Calculated properties

When LuMgNi2 in Fm-3m is calculated with DFT (r2SCAN), the cell volume is 253.3 Å³, the number of formula units Z is 4 and the volume per atom is 15.83 Å³.

When SnRaF6 in R-3, #148 is calculated with DFT-PBEsol, the conventional cell volume (hexagonal axes, 24 atoms) is 371.0 Å³.

When CuPbSrO2F2 in Cmcm, #63 is calculated with DFT-PBEsol, the unit cell volume (Z = 4) is 406.5 Å³.

When Ga2PdBa3 in C2/c, #15 is calculated with DFT (r2SCAN), the unit cell volume is 809.3 Å³, the number of atoms in the cell is 24 and the volume per atom is 33.72 Å³.